Simulation summary

PBEsol+DMFT gives Au2FeGa4Re (P2/m) (2/2 superlattice) a Sommerfeld parameter γ of 19.344 mJ/(mol K²).
PBEsol+DMFT gives Cr3Ir2PtZr6 (Cmmm) a Sommerfeld parameter γ of 41.86 mJ/(mol K²).
r2SCAN+rVV10 gives Cl7RhTl3 (Cm) a ΔE_hull of 100 meV atom⁻¹, a cohesive energy (E_coh) of 3.01 eV per atom, an electronic DOS g(EF) of 0.65 per eV per atom, a γ_band of 16.7 mJ/(mol K²), a calculated density of 5.45 g/cm³ and a SOC-corrected formation energy of -0.956 eV per atom.
PBEsol+DMFT predicts that Mo5Ru3 (Cmmm) has a Sommerfeld parameter γ of 22.448 mJ/(mol K²).
PBEsol+DMFT gives AlGeMn2 (P4/mmm) a Sommerfeld parameter γ of 36.368 mJ/(mol K²).
r2SCAN, harmonic predicts that Co4Be2GeSi (P4/mmm) has an ω_upper/ω_lower of the lowest phonon gap (r2SCAN, 1 if none) of 1.09, a vibrational zero-point energy at the r²SCAN level of 55.2 meV atom⁻¹, a harmonic vibrational entropy at 298 K from r2SCAN of 160.8 J/(mol K) and a harmonic vibrational heat capacity per unit volume at 298 K calculated with r2SCAN of 3.54 MJ/(m³·K).
r2SCAN gives Pt2CuIn (I4/mmm) a ΔE_hull of 0.0 meV atom⁻¹, a cohesive energy (E_coh) of 4.85 eV per atom, an electronic DOS g(EF) of 0.27 per eV per atom, a γ_band of 2.52 mJ/(mol K²), a calculated density of 15.31 g/cm³ and a SOC-corrected formation energy of -0.408 eV per atom.
PBEsol+DMFT predicts that HfPdSb (P-62m) (under biaxial strain of -0.5% in the (0001) plane) has a Sommerfeld parameter γ of 6.750 mJ/(mol K²).